formula & space group & method & net magnetic moment μ [μ_B/atom] \\
\hline
cadmium zinc beryllium sulfide (CdZn$_{2}$Be$_{2}$S$_{5}$) & C2 & r2SCAN+rVV10 & 0.00 \\